{"formula": "Co3 Fe1 Ge4", "sg": "R3, #146", "case": "dilute-limit As incorporation", "xc": "DFT (r2SCAN)", "enthalpy of dissolution per As atom [eV]": 0.34, "arsenic solution energy E_sol at saturation [eV]": 0.65, "ΔV_rel(As) [Å3]": 2.0, "change in heat of solution ΔH_sol on going from the elemental reference to saturation [eV]": 0.31}